With r2SCAN+U+rVV10 shifted to the HSE06 gap, we obtain for K2MoBr4F2 (space group Fmmm) a calculated absorption threshold measured from the band-gap energy of 0.95 eV, a photon energy at which the direct absorption coefficient reaches 10 μm⁻¹ of 3.91 eV, an α at 589 nm (direct transitions only) of 0.00 per μm and a photovoltaic efficiency limit of a 0.5 μm film from direct optical transitions of 3.8 %.